{"formula": "SrFe2(P2O7)2", "sg": "P-1, triclinic", "xc": "r2SCAN+U", "unit cell volume (Z = 1) [Å³]": 257.9}
{"formula": "TiNbCu8", "sg": "P4/m", "xc": "DFT-r2SCAN", "volume of the conventional unit cell [Å³]": 125.8, "number of formula units Z": 1, "volume per atom [Å³]": 12.58}
{"formula": "SrCaPt2Ga2", "sg": "P-3m1", "xc": "DFT-PBEsol", "unit cell volume (6 atoms) [Å³]": 129.9}
{"formula": "orthorhombic MgSiN2", "sg": "Pna21", "xc": "PET-OMat-S (machine-learned potential)", "unit-cell volume (16 atoms) [Å³]": 173.7}
{"formula": "fct PtFe", "xc": "EAM (force field)", "unit cell volume (2 atoms) [Å³]": 25.69}
{"formula": "Ba6As2NSe", "sg": "P21/c, monoclinic", "xc": "r2SCAN+rVV10", "unit cell volume [Å³]": 702.0, "number of atoms in the cell": 20}
{"formula": "AgHgH3", "sg": "Pm-3m, cubic", "xc": "DFT-r2SCAN", "unit cell volume [Å³]": 58.91, "number of atoms in the cell": 5}
{"formula": "Ta2W3CrN6", "sg": "C2/m, monoclinic", "xc": "PET-OMat-S (machine-learned potential)", "unit cell volume (Z = 2) [Å³]": 242.8, "volume per atom [Å³]": 10.11}
{"formula": "rutile NbO2", "sg": "P42/mnm", "xc": "DFT-PBE", "unit-cell volume [Å³]": 71.89, "number of atoms in the cell": 6}
{"formula": "Fr2K2OBr2", "sg": "I4/mmm, tetragonal", "xc": "rSCAN", "unit cell volume [Å³]": 516.8, "number of formula units Z": 2}
{"formula": "Co5Mn3", "sg": "Pmm2, orthorhombic", "xc": "DFT-PBEsol", "cell volume (Z = 1) [Å³]": 80.29}
{"formula": "MgCd2Te2Se", "sg": "P1, triclinic", "xc": "DFT-HSE06", "unit cell volume (Z = 2) [Å³]": 389.0}
{"formula": "Cs6PdPt2", "sg": "P-62m, hexagonal", "xc": "DFT-PBE", "unit cell volume [Å³]": 388.2, "number of atoms in the cell": 9, "volume per atom [Å³]": 43.13}
{"formula": "Na2ZnS2", "sg": "Ibam, orthorhombic", "xc": "r2SCAN+rVV10", "unit-cell volume (20 atoms) [Å³]": 407.4}
{"formula": "CuIr2O6", "sg": "P321, trigonal", "xc": "DFT-r2SCAN", "unit cell volume [Å³]": 272.2, "number of atoms in the cell": 27}
{"formula": "Pd2AgAs", "sg": "Fm-3m, cubic", "xc": "rVV10", "unit-cell volume [Å³]": 266.0, "number of atoms in the cell": 16}
{"formula": "Ti3MoAl2", "sg": "Cmmm, orthorhombic", "xc": "DFT-r2SCAN", "unit cell volume [Å³]": 191.4, "number of formula units Z": 2}
{"formula": "AgSnBi", "sg": "F-43m, cubic", "xc": "DFT-PBEsol", "volume of the unit cell (Z = 4) [Å³]": 319.7, "volume per atom [Å³]": 26.64}
{"formula": "KLiCrO4", "sg": "I-4, tetragonal", "xc": "DFT-PBEsol", "cell volume (14 atoms) [Å³]": 243.8, "volume per atom [Å³]": 17.42}
{"formula": "HfS (hafnium monosulfide)", "sg": "P63/mmc, hexagonal", "xc": "optPBE-vdW", "unit cell volume (Z = 2) [Å³]": 69.06, "volume per atom [Å³]": 17.26}
{"formula": "Mg2SiO4", "sg": "Fd-3m", "xc": "PBE+D3", "unit-cell volume (Z = 8) [Å³]": 534.0}
{"formula": "rutile-type rhodium(IV) oxide", "xc": "PET-MAD-S 1.6 (machine-learned potential)", "conventional cell volume (Z = 2) [Å³]": 62.29, "volume per atom [Å³]": 10.38}
{"formula": "ZnCdTe2", "sg": "R3m", "xc": "DFT-PBE", "unit cell volume (hexagonal axes, 12 atoms) [Å³]": 390.3}
{"formula": "TiSnS4", "sg": "P3m1", "xc": "MACE-MPA-0+D3(BJ) (machine-learned potential)", "cell volume (6 atoms) [Å³]": 123.7}
{"formula": "AlSiS3", "sg": "C2/m, monoclinic", "xc": "r2SCAN+D3(BJ)", "unit cell volume [Å³]": 408.1, "number of atoms in the cell": 20}
{"formula": "ZrNb3C3", "sg": "R3m, rhombohedral", "xc": "MACE-MPA-0 (machine-learned potential)", "unit-cell volume (hexagonal axes, 21 atoms) [Å³]": 274.1}
{"formula": "C14 zirconium dialuminide", "sg": "P63/mmc, hexagonal", "xc": "MACE-MPA-0 (a learned potential that was trained on PBE), at its own relaxed structure and not DFT's", "volume of the conventional unit cell [Å³]": 212.3, "number of atoms in the cell": 12}
{"formula": "Mg5HgSTeSe4", "sg": "Cm, monoclinic", "xc": "MACE-MPA-0 (machine-learned potential)", "volume of the unit cell [Å³]": 679.5, "number of formula units Z": 2, "volume per atom [Å³]": 28.31}
{"formula": "Ge2Ga2Se5", "sg": "R3m, rhombohedral", "xc": "rVV10", "cell volume (hexagonal axes) [Å³]": 639.8, "number of formula units Z": 3}
{"formula": "ordered Ga0.5Al0.5N", "sg": "Pca21, orthorhombic", "xc": "DFT-PBEsol", "volume of the conventional unit cell [Å³]": 174.5, "number of atoms in the cell": 16}
{"formula": "stannite Cu2ZnGeSe4", "sg": "I-42m", "xc": "DFT-PBEsol", "volume of the conventional unit cell (Z = 2) [Å³]": 342.3}
{"formula": "Sn2Pb2SeTe3", "sg": "I4/mmm", "xc": "DFT-PBEsol", "volume of the conventional unit cell [Å³]": 499.3, "number of atoms in the cell": 16}